crystal & space group & functional & result \\
\hline
Ba$_3$P$_2$As$_4$I$_4$ & P3m1, no. 156 & GGA-PBE & unit cell volume 511.7 Å³; number of formula units Z 1 \\
bixbyite Sc$_2$O$_3$ & - & vdW-DF3-opt2 & unit cell volume (80 atoms) 948.8 Å³; volume per atom 11.86 Å³ \\
Pt$_4$Au$_2$Si$_7$ & C2/m, no. 12 & r²SCAN & unit cell volume 429.0 Å³; number of formula units Z 2 \\
Na$_2$CuInP$_2$ & P$\bar{4}$m2, no. 115 & PET-OMAD-S (machine-learned potential) & unit cell volume (Z = 1) 117.2 Å³ \\
La$_2$MgHfO$_6$ & P2$_1$/c, no. 14 & r²SCAN & unit cell volume 263.0 Å³; number of atoms in the cell 20 \\
BaZnO$_2$ & P3$_1$21, no. 152 & GGA-PBEsol & unit cell volume (12 atoms) 199.0 Å³ \\
PtSb2Te5 & P-3m1 & r2SCAN+rVV10 & unit cell volume (Z = 1) 239.8 Å³; volume per atom 29.98 Å³ \\
YAgSe$_2$ & P2$_1$2$_1$2$_1$, no. 19 & r2SCAN+rVV10 & unit cell volume (16 atoms) 391.7 Å³; volume per atom 24.48 Å³ \\
RbNaZnS$_2$ & C2/c, no. 15 & GGA-PBEsol & unit cell volume 499.3 Å³; number of formula units Z 4; volume per atom 24.96 Å³ \\
VMnFeSi & F$\bar{4}$3m, no. 216 & r²SCAN & unit cell volume 173.8 Å³; number of atoms in the cell 16; volume per atom 10.86 Å³ \\
HfTiCl$_8$ & P2, no. 3 & SevenNet-l3i5+D3(BJ) (machine-learned potential) & unit cell volume 258.8 Å³; number of formula units Z 1 \\
Cr$_3$B$_4$ & Immm, no. 71 & revTPSS & unit cell volume 109.3 Å³; number of atoms in the cell 14 \\
InAsO4 & I41/amd & vdW-DF-cx & unit cell volume 302.5 Å³; number of formula units Z 4 \\
vacancy-ordered double perovskite Cs$_2$TiBr$_6$ & - & r²SCAN & unit cell volume (36 atoms) 1264 Å³ \\
HfGeO$_4$ & Cmmm, no. 65 & GGA-PBE & unit cell volume 135.3 Å³; number of formula units Z 2 \\
Heusler YbNi$_2$Sn & - & r²SCAN & unit cell volume 260.8 Å³; number of atoms in the cell 16 \\
Hf$_7$TiSn$_4$ & C2/m, no. 12 & PET-OMAD-S (machine-learned potential) & unit cell volume 493.9 Å³; number of atoms in the cell 24 \\
Pb$_7$C$_3$ & Imm2, no. 44 & GGA-PBEsol & unit cell volume (20 atoms) 510.0 Å³ \\
SrGeMoO6 & P312 & PET-MAD-S 1.6 (machine-learned potential) & unit cell volume (Z = 1) 119.9 Å³ \\
Zr2PdSb3 & P-4m2 & PET-MAD-S 1.6 (machine-learned potential) & unit cell volume 135.8 Å³; number of formula units Z 1 \\
LiP$_3$O$_8$ & C2/m, no. 12 & TPSS & unit cell volume 289.8 Å³; number of atoms in the cell 24 \\
TaAu & P4/mmm, no. 123 & BEEF-vdW & unit cell volume (Z = 1) 35.71 Å³ \\
ZnCl$_2$ & Pna2$_1$, no. 33 & r2SCAN+rVV10 & unit cell volume 290.0 Å³; number of atoms in the cell 12 \\
In$_4$Ge$_2$TeS & I$\bar{4}$, no. 82 & HISS+SOC & unit cell volume 473.4 Å³; number of formula units Z 2 \\